Computed values

* CaF₅Ti (C2/c, monoclinic): HSE mean separation ⟨d⟩ between calcium and its 7 closest neighbors 2.344 angstrom